Simulation summary

r2SCAN meta-GGA gives Dy2Ru2Sn (Immm, No. 71) (remark: 4f moments left out) a net moment of 0.00 μB/formula unit.
r2SCAN meta-GGA predicts that Sc3Ir2 (R-3, No. 148) has a net moment per formula unit of 0.00 μB.
r2SCAN+rVV10 gives BaPd2 (Imma, No. 74) a net moment per formula unit of 0.00 μB.
HSE06 hybrid DFT gives silver(III) oxide (Ag2O3) (Fdd2, No. 43) a net magnetic moment of 0.00 μB per formula unit.
HSE06 hybrid DFT gives iron(III) bromide (FeBr3) (R-3, No. 148) a total moment μ_tot of 0.00 μB per formula unit.
r2SCAN meta-GGA predicts that TaV2PN (Cmcm) has a total spin moment of 0.00 μB per formula unit.
PBEsol+SOC predicts that FeCo2Pt5Ni2 (P2/m, No. 10) (remark: another spin order may be lower) has a magnetic moment of 9.50 μB per formula unit.
DFT (PBE) predicts that GdMnSi (P4/nmm, No. 129) has a net magnetic moment of 5.33 μB per formula unit.
r2SCAN meta-GGA gives Ni2ZnO4 (I41/a) a total magnetic moment per formula unit of 2.00 μ_B.
N12-SX predicts that KNaNpCl6 (Cm, No. 8) (remark: another spin order may be lower) has a total magnetic moment per formula unit of 3.00 μB.
r2SCAN meta-GGA predicts that MgMoN2 (R3m, No. 160) has a total magnetic moment of 0.00 μB per formula unit.
HSE06 hybrid DFT gives VAu2 (I4/mmm) (remark: not the ground state) a net moment per formula unit of 2.72 μB.
r2SCAN meta-GGA predicts that SrMnN2 (P2_1/c, No. 14) has a magnetic moment per formula unit of 0.00 μB.
DFT (PBEsol) gives Mn4Ni3Pd (I4/mmm, No. 139) (remark: another spin order may be lower) a magnetic moment of 17.32 μB per formula unit.
r2SCAN meta-GGA gives CdZn11Ti24O60 (Imm2) a magnetic moment per formula unit of 0.00 μB.
r2SCAN+rVV10 gives BeMnPN3 (Cc) a total spin moment per formula unit of 0.00 μB.
r2SCAN+rVV10 gives AuZn2Bi (Cm, No. 8) a total spin moment of 0.00 μB per formula unit.
r2SCAN meta-GGA gives Ba2Pd3Ag (P63/mmc) a total magnetic moment of 0.00 μB per formula unit.
r2SCAN+rVV10 predicts that TcCCl7 (Amm2, No. 38) has a total magnetic moment of 0.00 μB per formula unit.
DFT (PBE) predicts that Rb2Rh3Pb5 (R-3m) has a total magnetic moment of 0.00 μB per formula unit.
DFT-LDA gives VCo3Al2 (P4/mmm, No. 123) (remark: other calculations of this phase find no net moment) a total magnetic moment of 1.81 μB per formula unit.
r2SCAN meta-GGA gives ThOsPtSi2 (P4/nmm, No. 129) a total spin moment per formula unit of 0.00 μB.
r2SCAN meta-GGA gives Ho2Ga3Si (P6/mmm, No. 191) (remark: 4f moments left out) a total spin moment per formula unit of 0.00 μB.
r2SCANh gives Sc6WN8 (Fm-3m, No. 225) a net moment of 0.00 μB/formula unit.